Calculations on Al2 C2 Hf3 Nb1 in P3m1 with r2SCAN meta-GGA yield a unit cell volume of 127.7 Å³, a number of formula units Z of 1 and a volume per atom of 15.97 Å³. Calculations on MgCdSn2O6 in R3 with DFT (PBEsol) yield a unit cell volume (hexagonal axes) of 363.1 Å³, a number of formula units Z of 3 and a volume per atom of 12.10 Å³. Calculations on Ge2 Sn1 in I4/mmm with DFT-LDA yield a unit cell volume of 123.4 Å³, a number of atoms in the cell of 6 and a volume per atom of 20.57 Å³. With DFT (PBEsol), we obtain for AlB2-type MgB2 in P6/mmm a unit cell volume of 28.45 Å³, a number of atoms in the cell of 3 and a volume per atom of 9.484 Å³. With DFT-LDA, we obtain for C1 Nb4 S3 in P3m1 a unit cell volume (16 atoms) of 224.8 Å³. Calculations on Hg3Tl4Pb in Im-3m with r2SCAN meta-GGA yield a unit cell volume (16 atoms) of 461.3 Å³. Calculations on In2 S1 Se1 in Cm with rev-vdW-DF2 yield a unit cell volume of 203.4 Å³, a number of formula units Z of 2 and a volume per atom of 25.43 Å³. With r2SCAN+D3(BJ), we obtain for Br2 Cl1 Lu1 in C2/m a unit cell volume of 512.2 Å³, a number of atoms in the cell of 16 and a volume per atom of 32.01 Å³. With r2SCAN meta-GGA, we obtain for CsZnP in P-6m2 a unit cell volume of 84.69 Å³ and a number of formula units Z of 1. Calculations on Cu1 Pt1 W1 in P4/nmm with GAM yield a unit cell volume of 87.78 Å³ and a number of formula units Z of 2. Calculations on Cs1 In9 Ni2 in P6/mmm with r2SCAN meta-GGA yield a unit cell volume of 295.0 Å³ and a number of formula units Z of 1. Calculations on Pt5 Si1 Sn1 in P4/mmm with SevenNet-0 (machine-learned potential) yield a unit cell volume of 115.0 Å³ and a number of atoms in the cell of 7. Calculations on Sb1 Sc1 Se1 Te2 in R3m with rVV10 yield a unit cell volume (hexagonal axes, 15 atoms) of 454.6 Å³ and a volume per atom of 30.31 Å³. Calculations on Rh2 Ti1 W3 in Fmm2 with DFT (PBEsol) yield a unit cell volume (Z = 4) of 370.9 Å³ and a volume per atom of 15.45 Å³. Calculations on As4 Ni4 Ti2 Zr1 in Pm with r2SCAN meta-GGA yield a unit cell volume of 165.0 Å³ and a number of formula units Z of 1. With r2SCAN meta-GGA, we obtain for C1 Ga1 Hf2 in P63/mmc a unit cell volume of 129.6 Å³, a number of formula units Z of 2 and a volume per atom of 16.20 Å³. Calculations on CsRb2KH4 in Cmmm with r2SCAN+D3(BJ) yield a unit cell volume of 423.0 Å³ and a number of formula units Z of 2. With r2SCAN+U, we obtain for K3 Mo1 O4 in P21/m a unit cell volume of 318.2 Å³ and a number of atoms in the cell of 16. Calculations on vacancy-ordered double perovskite Rb2SnBr6 in Fm-3m with DFT-LDA yield a unit cell volume (Z = 4) of 1120 Å³. Calculations on Co1 La2 Pb4 Ru3 in P-4m2 with PET-OMat-S (machine-learned potential) yield a unit cell volume (Z = 1) of 237.7 Å³. Calculations on Ag2 Cu1 Ni3 Sn2 in Pm with DFT (PBEsol) yield a unit cell volume of 115.8 Å³ and a number of formula units Z of 1. With r2SCAN meta-GGA, we obtain for F6 Li1 Na2 in P321 a unit cell volume of 99.59 Å³ and a number of atoms in the cell of 9. With r2SCAN+rVV10, we obtain for AgAl5S8 in P4332 a unit cell volume of 1025 Å³ and a number of formula units Z of 4. With optB86b-vdW, we obtain for La1 Te3 in Cmcm a unit cell volume (Z = 4) of 512.8 Å³.